First-principles data

Task: estimate the PBEsol result for SnGeTe2 (Cm).
Answer: unit cell volume 228.3 Å³ and number of formula units Z 2

Task: estimate the RPBE result for Li₃Ga₂ (R3̄m).
Answer: unit cell volume (hexagonal axes) 241.3 Å³ and number of atoms in the cell 15

Task: estimate the r2SCAN result for ZrTiN2 (C2/m).
Answer: cell volume V (8 atoms) 86.29 Å³

Task: estimate the LDA result for Pd2Ge (P63/mmc).
Answer: cell volume 85.80 Å³ and number of atoms in the cell 6